Computed values

When C3 Si4 Sn3 (R3m) (biaxially strained by +3% in the (0001) plane) is calculated with AM05 (remark: doubtful), the density of electronic states g(E) within roughly 0.2 eV on either side of the Fermi level is 0.135 states/eV per atom.
We ran r2SCAN on Al1 Mn3 Pd4 (I4/mmm) and found that its Mn 3d partial density of states at the Fermi level per eV per Mn atom is 0.24, its Pd 4d partial density of states at the Fermi level per eV per Pd atom is 0.11 and its Al 3p partial density of states at the Fermi level per eV per Al atom is 0.43.
When N on O's site in SrBe3O4 (P-62c) (site 6g at 0.33 0 0) is calculated with r2SCAN with HSE06 band edges, the emission bandwidth at 300 K for electron capture by a center of charge 0 is 0.80 eV.
We ran HSE06 on the (11-20) surface of SrAuP (P63/mmc) (6.5 Å film) and found that its computed band gap Eg is 0.59 eV.